Simulation summary

r²SCAN gives a neutral vacancy on the nitrogen sublattice in tungsten nitride W₅N₆ in P6₃/mcm, no. 193 (N-rich regime) an E_f (unrelaxed) of 3.25 eV and a change in total magnetic moment of 0.0 μB.

r²SCAN gives a neutral vacancy on the aluminum sublattice in ordered Ga₀.₅Al₁.₅O₃ in P1̄, no. 2 (2i, frac. coords. 0.2 0.7 0.18, μ_Al at the Al-rich limit) an E_f (unrelaxed) of 13.32 eV and a change in total magnetic moment of 3 μB.

r²SCAN gives a neutral vacancy on the nitrogen sublattice in scandium titanium nitride Sc₅TiN₆ in C2/m, no. 12 (under N-rich conditions, 8j site with fractional coordinates 0.24, 0.34, 0.74) an E_f (unrelaxed) of 4.66 eV and a change in total magnetic moment of 0.0 μB.

r²SCAN predicts that a neutral vacancy on the ruthenium sublattice in lanthanum ruthenium silver nitride La₂RuAgN in P4/mmm, no. 123 (Ru-rich regime) has an E_f (unrelaxed) of 2.25 eV and a change in total magnetic moment of 0.0 μB.